At the r2SCAN shifted to the HSE06 gap level, Li₇USe₆ [R3] shows a calculated onset above band gap of 0.24 eV, an onset of direct absorption at 10 per μm of 2.65 eV, a direct absorption at 589 nm of 0.00 per μm and an efficiency of an ideal solar cell 0.5 μm thick by direct absorption of 11.6 %.
At the r2SCAN+U shifted to the HSE06 gap level, AlCrUO6 [P-31c] shows a calculated onset above band gap of 0.09 eV, an onset of direct absorption at 10 per μm of 3.15 eV, a direct absorption at 589 nm of 0.00 per μm and an efficiency of an ideal solar cell 0.5 μm thick by direct absorption of 7.2 %.